Calculated properties

Q: What does r²SCAN+rVV10 with HSE06 band edges give for P-6m2 WN(0001) on Pnma BaI2(001) (remark: this method failed a lab check: a barrier's change between two metals on one substrate)?
A: The φ_Bn is 1.00 eV and the φ_Bp is 2.89 eV.

Q: What does r²SCAN+rVV10 with HSE06 band edges give for the hexagonal NbN(10-10)/cubic K2SiF6(111) contact (remark: this method failed a lab check: a barrier's change between two metals on one substrate)?
A: The φ_Bn is 5.73 eV and the φ_Bp is 4.47 eV.

Task: estimate the r²SCAN with hybrid band edges result for Si0.9Ca0.1O1.9 in contact with 4H-SiC (remark: a learned potential made the glass; this method failed a lab check: barrier for electrons).
Answer: conduction band offset of the insulator with respect to the semiconductor 2.84 eV

Q: What does r²SCAN+rVV10 with HSE06 band edges give for GaS monolayer/TiC(100) (remark: this method failed a lab check: a barrier's change between two contacts, against spectra)?
A: The φ_Bn is 0.695 eV and the φ_Bp is 2.58 eV.

Task: estimate the r²SCAN+rVV10 with HSE06 band edges result for the cubic HoTe(100)/tetragonal ZnSnAs2(100) contact (remark: this method failed a lab check: a barrier's change between two metals on one substrate; 4f levels left out).
Answer: φ_Bn 0.09 eV and φ_Bp 0.56 eV

Task: estimate the r²SCAN+rVV10 with HSE06 band edges result for the hexagonal Tc(0001)/monoclinic Nb2O5(100) contact (remark: this method failed a lab check: a barrier's change between two metals on one substrate).
Answer: φ_Bn 0.263 eV and φ_Bp 3.84 eV

Q: What does r²SCAN+rVV10 with HSE06 band edges give for MoSSe monolayer (S side down)/As(01-12) (remark: this method failed a lab check: a barrier's change between two contacts, against spectra)?
A: The φ_Bn is 0.288 eV and the φ_Bp is 1.66 eV.

Q: What does r²SCAN with HSE06 band edges give for Ir2Si on a Si(100) substrate, with segregated S (remark: this method failed its lab check)?
A: The φ_Bn is 0.37 eV and the φ_Bp is 0.75 eV.

Task: estimate the r²SCAN with HSE06 band edges result for YSi on a Si(111) substrate, with segregated Sb (remark: this method failed its lab check).
Answer: φ_Bn 0.34 eV and φ_Bp 0.78 eV

Q: What does r2SCAN meta-GGA give for Te impurity on the Si site at the interface between C54-phase TiSi2(311) and Si(111) (1.3×10¹⁴ cm⁻²) (remark: an idealized interface; this method failed its lab check)?
A: The n-type Schottky barrier Φ_Bn is 0.15 eV and the valence-band Schottky barrier is 0.63 eV.

Q: What does r²SCAN+rVV10 with HSE06 band edges give for monolayer WSi2N4 on Ag(100) (remark: this method failed a lab check: a barrier's change between two contacts, against spectra)?
A: The φ_Bn is 0.642 eV and the φ_Bp is 2.05 eV.

Q: What does r²SCAN+rVV10 with HSE06 band edges give for the hexagonal C(0001)/orthorhombic MoO3(100) contact (remark: this method failed a lab check: a barrier's change between two metals on one substrate)?
A: The φ_Bn is 0.315 eV and the φ_Bp is 2.89 eV.